DFT results

Calculations on monoclinic Si4Ge3Sn (space group Pm, No. 6) with PET-OMAD-S (machine-learned potential) yield a volume of the conventional unit cell (8 atoms) of 180.4 Å³ and a volume per atom of 22.56 Å³.
Calculations on hexagonal V2NP (space group P63/mmc, No. 194) with HISS+SOC yield a cell volume of 85.05 Å³, a number of formula units Z of 2 and a volume per atom of 10.63 Å³.